* CuBS₂ (space group P2₁, monoclinic): WC (remark: doubtful: it includes the strain energy of another functional's geometry) E_form -0.32 eV atom⁻¹
* calcium manganese phosphide (CaMn₂P₂) (space group P3̄m1, trigonal): HSE06 (remark: doubtful: it relaxed to a cell whose proportions differ from the given one's by over 8%) E_form -0.87 eV atom⁻¹
* BaAg₂GeSSe₃ (space group Cm, monoclinic): PBEsol E_form -0.72 eV atom⁻¹
* Ag-Au-Zn compound Ag₁₄AuZn (space group Amm2, orthorhombic): r2SCAN E_form -0.02 eV atom⁻¹